DFT results

Compound & Symmetry & Method & Result \\
\hline
tetragonal TaNi2Zn3 & P4/mmm & DFT (PBEsol) & volume of the conventional unit cell (Z = 1) 76.87 Å³ \\
monoclinic IrCoSi2 & P2_1 & DFT (PBE) & cell volume 98.55 Å³; number of formula units Z 2; volume per atom 12.32 Å³ \\
tetragonal CuZn2Ga & P4/mmm & vdW-DF3-opt1 & unit-cell volume (Z = 1) 56.39 Å³ \\
cubic LuThFe4 & F-43m & DFT (r2SCAN) & unit cell volume 394.8 Å³; number of formula units Z 4; volume per atom 16.45 Å³ \\